First-principles data

Mg6Zn3Ga (P6_3mc) by revTPSS => cell volume 381.8 Å³, number of atoms in the cell 20
Cu6NiS7 (R3) by r²SCAN => cell volume (hexagonal axes, Z = 3) 717.8 Å³
CdZn5O6 (P3m1) by PBEsol => cell volume 148.9 Å³, number of formula units Z 1
Co2Zn2GaSn (Amm2) by MACE-MPA-0 (machine-learned potential) => cell volume (Z = 2) 193.1 Å³
ScCuSTe (Pmm2) by r²SCAN => cell volume (4 atoms) 86.91 Å³, volume per atom 21.73 Å³
HfZrAs2 (P-6m2) by r²SCAN => cell volume 161.0 Å³, number of formula units Z 2
La6FeCoIn2 (I4mm) by r²SCAN => cell volume 589.8 Å³, number of atoms in the cell 20, volume per atom 29.49 Å³
manganese hexafluorosilicate (MnSiF6) (R-3) by r2SCAN+U => cell volume (hexagonal axes) 286.6 Å³, number of formula units Z 3, volume per atom 11.94 Å³
K2Mn2(SeO3)3 (R3m) by r2SCAN+U => cell volume (hexagonal axes) 735.4 Å³, number of formula units Z 3
RbK2OF (P21/m) by r²SCAN => cell volume (Z = 2) 224.5 Å³
PtAgCu2 (P4/mmm) by PBEsol => cell volume 54.41 Å³, number of formula units Z 1
Ti3Te2O12 (P-3) by r²SCAN => cell volume 215.9 Å³, number of atoms in the cell 17
Lu(BF4)F2 (I-4) by r²SCAN => cell volume (16 atoms) 205.9 Å³
Al2Ga2P3As (Amm2) by GFN1-xTB (tight binding) => cell volume 352.5 Å³, number of formula units Z 2, volume per atom 22.03 Å³
LaPd2ZnHg (F222) by BEEF-vdW => cell volume 441.5 Å³, number of atoms in the cell 20
LaSmGd2Cu2TiO10 (P2_1) by r2SCAN+U => cell volume 425.0 Å³, number of atoms in the cell 34
AlInGa2O6 (R3) by LDA => cell volume (hexagonal axes, 30 atoms) 298.6 Å³, volume per atom 9.954 Å³
silicon dioxide (SiO2) (Ama2) by PBEsol => cell volume (Z = 8) 372.3 Å³
Fe3Co4 (R-3) by r²SCAN => cell volume (hexagonal axes) 476.7 Å³, number of atoms in the cell 42, volume per atom 11.35 Å³
Na2LiF3 (C2/c) by PBEsol => cell volume (24 atoms) 265.7 Å³, volume per atom 11.07 Å³
C12H14Fe2N4O4S2 (P-1) by r2SCAN+rVV10 => cell volume 806.4 Å³, number of atoms in the cell 76, volume per atom 10.61 Å³
RbK4CuO2Te (P4/mmm) by vdW-DF-cx => cell volume (9 atoms) 264.2 Å³, volume per atom 29.36 Å³
NpFe4Al8 (I4/mmm) by r²SCAN => cell volume 381.9 Å³, number of formula units Z 2
magnesium metastannate (MgSnO3) (Cm) by SevenNet-l3i5 (machine-learned potential) => cell volume 232.1 Å³, number of formula units Z 4